First-principles data

Calculations on Ba4CuAg3 (Pmm2) with r²SCAN yield an energy above the convex hull of 29 meV atom⁻¹, a cohesive energy per atom of 2.76 eV/atom, a D(EF) of 0.75 per eV per atom, a γ_bare of 14.16 mJ/(mol K²) and a crystallographic density Dx of 5.47 g/cm^3.
With r²SCAN, we obtain for La2Ru2In (Immm) an energy above the convex hull of 73 meV atom⁻¹, a cohesive energy per atom of 4.90 eV/atom, a D(EF) of 0.87 per eV per atom, a γ_bare of 10.25 mJ/(mol K²) and a crystallographic density Dx of 8.34 g/cm^3.
With r²SCAN, we obtain for Zr2B (C2/m) an energy above the convex hull of 88 meV atom⁻¹, a cohesive energy per atom of 6.30 eV/atom, a D(EF) of 0.40 per eV per atom, a γ_bare of 2.79 mJ/(mol K²) and a crystallographic density Dx of 6.26 g/cm^3.
With r²SCAN, we obtain for BaPd5Sb2 (Immm) an energy above the convex hull of 68 meV atom⁻¹, a cohesive energy per atom of 4.04 eV/atom, a D(EF) of 0.47 per eV per atom, a γ_bare of 8.96 mJ/(mol K²), a crystallographic density Dx of 9.06 g/cm^3 and a SOC-corrected formation energy of -0.576 eV/atom.
With r²SCAN, we obtain for Sc2Rh2In (Immm) an energy above the convex hull of 113 meV atom⁻¹, a cohesive energy per atom of 5.09 eV/atom, a D(EF) of 0.64 per eV per atom, a γ_bare of 7.50 mJ/(mol K²) and a crystallographic density Dx of 7.32 g/cm^3.
With PET-OMAD-S (machine-learned potential), we obtain for ScPtAs (F-43m) a lowest ω_opt(Γ) (< 0 if imaginary) of 152.4 cm-1, a mean coefficient of linear thermal expansion at room temperature of 9.297 10⁻⁶/K, a mode-averaged Grüneisen parameter at room temperature of 1.666, a Cp (300 K) of 71.28 J/(mol K) and a third-law entropy at 298.15 K of 101.31 J/(mol K).
With r²SCAN, we obtain for SrAg3Si (P4/nmm) an energy above the convex hull of 53 meV atom⁻¹, a cohesive energy per atom of 3.25 eV/atom, a D(EF) of 0.48 per eV per atom, a γ_bare of 5.65 mJ/(mol K²) and a crystallographic density Dx of 6.72 g/cm^3.
Calculations on amorphous Zn56Ga26Sn18 oxide with r²SCAN+rVV10 (remark: a learned potential made the glass) yield a vibrational entropy at room temperature of 2.57 k_B per atom and a zero-point vibrational energy (ZPVE) of 63.7 meV atom⁻¹.
With PBEsol+DMFT, we obtain for Hf2Rh (I4/mmm) an electronic heat capacity coefficient of 5.286 mJ/(mol K²). In the lab, Hf2Rh (Fd-3m) shows a Sommerfeld coefficient of 8.37 mJ/(mol K²) (annealed 2 h at 1300 C, low-temperature specific heat).
Calculations on AgNiIn2Bi2 (F222) with PBEsol+DMFT yield an electronic heat capacity coefficient of 8.340 mJ/(mol K²).
With PBEsol+DMFT, we obtain for Fe7Ni3 (C2/m) an electronic heat capacity coefficient of 196.1 mJ/(mol K²).
With r²SCAN+rVV10, we obtain for NaHoSe2 (R-3m) a Cv(50 K) of 36.8 J/(mol K), a Cv(100 K) of 73.2 J/(mol K), a Cv(200 K) of 92.0 J/(mol K), a Cv(298 K) of 96.0 J/(mol K), a Cv(600 K) of 98.8 J/(mol K) and a Cv(1000 K) of 99.6 J/(mol K).